Task: estimate the DFT-r2SCAN result for CePr3N4 (space group Cmmm).
Answer: site moments without the 4f moments of Pr (Ce) 0.42 μB